Calculated properties

[r2SCAN+rVV10 shifted to the HSE06 gap] C6H4Cl2CuN2 (P21/c): n(589 nm) at 3° from the a axis = 1.66, refractive index at 589 nm for light polarized nearly perpendicular to the ab plane = 1.82, index of refraction along b at a wavelength of 589 nm = 1.98
[HSE06 hybrid DFT] yttrium oxytungstate (Y2WO6) (P212121), W antisite on the Y site (W_Y), 4a site at (0.02, 0.1, 0.47): (2+/3+) level relative to the valence band maximum = 3.14 eV, (2+/3+) level's depth below the conduction band minimum = 1.85 eV, (+/2+) level relative to the valence band maximum = 3.54 eV, (+/2+) level's depth below the conduction band minimum = 1.44 eV, (0/+) level relative to the valence band maximum = 3.93 eV, (0/+) level's depth below the conduction band minimum = 1.06 eV